Simulation summary

Calculations on SrMn5As3 in Cmcm with HSE06 yield a theoretical energy gap of 0.00 eV.
With revTPSS, we obtain for ordered Mg0.25Hg0.75S in R3m (+4.5% biaxial strain in the (11-20) plane) a theoretical energy gap of 0.00 eV.